PBEsol+SOC predicts that Heusler Au2HfIn has a temperature coefficient of resistivity at 300 K of 0.34 % per K, a resistivity ρ at T = 77 K of 5.0 μΩ·cm, a lowest 8 nm nanowire resistivity among the three axes at 300 K of 35 μΩ·cm, a current-weighted electron mean free path at 300 K of 6.6 nm, a Drude momentum relaxation time at 300 K of 7.3 fs and a κ_e (Wiedemann–Franz, 300 K) of 34 W m⁻¹ K⁻¹.

r²SCAN predicts that HfN3Y2 [P-3m1] has a temperature coefficient of resistivity at 300 K of 0.47 % per K, a resistivity ρ at T = 77 K of 1.1 μΩ·cm, a lowest 8 nm nanowire resistivity among the three axes at 300 K of 33 μΩ·cm, a current-weighted electron mean free path at 300 K of 11 nm, a Drude momentum relaxation time at 300 K of 12 fs and a κ_e (Wiedemann–Franz, 300 K) of 47 W m⁻¹ K⁻¹.